Computed values

- Nb6VW [Amm2]: r2SCAN meta-GGA crystallographic density Dx 9.51 g/cc
- copper(III) fluoride [#227]: r²SCAN+U crystallographic density Dx 3.26 g/cc, energy relative to competing phases 24 meV per atom
- intermetallic V2Ga3 [#12]: r2SCAN meta-GGA crystallographic density Dx 7.243 g/cc, avg. NN distance rNN 2.603 Å, a-axis length 9.070 Å, b 3.399 Å, c lattice constant 6.312 Å, β (conventional cell) 132.9 deg
- intermetallic Hf2Co3Al [#164]: r2SCAN meta-GGA crystallographic density Dx 10.80 g/cc, energy relative to competing phases 19 meV per atom, cohesive energy 5.57 eV per atom, density of states at the Fermi level 0.26 per eV per atom
- intermetallic Ba8InAl2 [#71]: r2SCAN meta-GGA crystallographic density Dx 4.41 g/cc
- amorphous Al61Sr25Ti14 oxide: r²SCAN+rVV10 (remark: a learned potential made the glass) mass density ρm 3.54 g/cc
- amorphous Fe69Co18B13: r2SCAN meta-GGA (remark: a learned potential made the glass) dens. 7.660 g/cc, mean coordination 12.43, average bond length d_avg 2.502 Å, formation energy per atom 0.044 eV per atom
- iron nickel carbide Fe3Ni3C2 [#150], superlattice with a 1 + 1 repeat: DFT (PBEsol) crystallographic density Dx 7.950 g/cc, avg. NN distance rNN 1.880 Å, a-axis length 4.531 Å, c lattice constant 4.318 Å, Fe–neighbour distance averaged over the 2 closest atoms 1.882 Å, Ni–neighbour distance averaged over the 2 closest atoms 1.879 Å